## LiGeNO [Pmmn]
MACE-MPA-0 (machine-learned potential) results
volume: 9 Å³ per atom

## Li2Sr4Si4ON8 [P4/mnc]
r2SCAN+SOC results
r2SCAN gap with the coupling: 2.87 eV

## KHBr2 [R-3m]
vdW-DF-cx results
elastic constant C11: 10.08 GPa
elastic constant C12: 10.72 GPa
elastic constant C13: 11.31 GPa
elastic constant C33: 23.84 GPa
elastic constant C44: -1.71 GPa

## CaYCu2 [P4/mmm]
DFT-r2SCAN results
width of hyperbolic range: 0.00 eV
mean interband ε2 from 800 to 2500 nm: 25

## Sc3Ir4Ga [Pmmm]
DFT-r2SCAN results
elastic constant (C11): 259 GPa
elastic constant (C12): 158 GPa
elastic constant (C13): 155 GPa
elastic constant (C22): 296 GPa
elastic constant (C23): 124 GPa
elastic constant (C33): 312 GPa

## InSb(110)/Ag2O(110) interface
r2SCAN+rVV10 with HSE06 band edges results
valence offset (film less substrate): 0.811 eV
conduction offset (film less substrate): -0.131 eV

## Mg2Rh6N [Fm-3m]
DFT-r2SCAN results
bulk modulus: 210 GPa

## HgNbI6 [C2/m]
r2SCAN+rVV10 results
energy above hull: 43 meV/atom
cohesive energy: 2.47 eV/atom
density: 5.72 g/cm³
formation energy with spin-orbit coupling: -0.430 eV/atom

## Ti3Sn [P63/mmc], on the lattice of Hf3Sn
DFT (LDA) results
density of states within about 0.2 eV of the Fermi level: 1.474 states/eV per atom

## Ca2SnSe2S [Imm2], +0.75% biaxial strain in the (001) plane
DFT-r2SCAN results
lowest optical phonon at the zone centre (negative if imaginary): -32.03 cm⁻¹
mean electronic relative permittivity: 8.797
long-wavelength refractive index (mean over directions): 2.966

## MgMnCrS4 [C2/c]
DFT-r2SCAN results
gap slope with pressure: -24.7 meV/GPa
calculated gap slope with log volume: 1.96 eV
calculated least direct gap slope with log volume: 1.85 eV
log moment slope with log volume: 0.35
hydrostatic bulk modulus: 79.2 GPa

## tetragonal SrBi2Ta2O9, Ta 4f core level, reference: tantalum, in space group 229
DFT-r2SCAN results
binding energy from the valence band top: 23.45 eV
binding energy shift: 1.85 eV
initial state part of the shift: 0.05 eV
screening part of the shift: 1.80 eV

## BiZnVO5 [P2_1/c]
DFT-r2SCAN results
electron density of states mass: 8.0 m_e
effective density of conduction states at 300 K: 5.7e+20 per cm³
distance to the next conduction band: 0.00 eV
hole mass: 3.6 m_e
hole density of states mass: 5.2 m_e
effective density of valence states at 300 K: 3e+20 per cm³

## ZrGeO4 [I4_1/a]
perturbation theory (r2SCAN) results
electronic permittivity, as AMSET was given it: 4.5

## AgSbS2 [Fdd2]
DFT-r2SCAN results
mean Bader charge (Ag): 0.48 e
mean Bader charge (Sb): 1.23 e
mean Bader charge (S): -0.86 e

## β-Sr2CrO4 (100) surface, terminated by O (out of SrO) over Sr, SrO2, Cr, O, O, Cr, SrO2, O, Sr, SrO, SrO, O, Cr, O, O and CrO, from the bulk band edges
DFT-HSE06 results
surface ionization energy: 4.1 eV

## CdMg2ZnTe4 [Pmm2]
AM05 results
mean electron mass: 0.13 electron masses

## ErAuSn [P6_3mc]
DFT-r2SCAN results
energy of formation: -0.9 eV per atom

## La3ZnSi [P-1]
DFT-r2SCAN results
elastic constant (C24): -2.0 GPa
elastic constant (C25): 3.5 GPa
elastic constant (C26): -7.0 GPa
elastic constant (C34): -1.7 GPa
elastic constant (C35): -1.1 GPa
elastic constant (C36): -0.9 GPa

## ordered CuIn0.5Al1.5 [P-4m2]
DFT-r2SCAN results
interband ε2 (3 eV): 20
interband ε2 (5 eV): 4.6

## Ba3SrSn2O6 [P-3m1]
DFT-r2SCAN results
bulk modulus: 62 GPa

## 2D heterostructure HfS2/Bi2Te2S
r2SCAN+rVV10 results
binding energy: 13.76 meV/Å²
spacing: 3.517 Å
interface dipole: 0.093 eV

## Ti2N2F [I4/mmm]
PBEsol+DMFT at 600 K results
magnetic ions' share of the states at the poorer edge of the gap by DMFT, taken as 0 if there is no gap or a wide band sets it: 0.00 %

## NaRhSe2 [P-3m1]
DFT-HSE06 results
mean electron mass: 0.30 electron masses